HgSb2 [P-3m1] / r2SCAN / net moment 0.00 μB/formula unit
Zr2SbP [P63/mmc] / r2SCAN / magnetic moment 0.00 μB/formula unit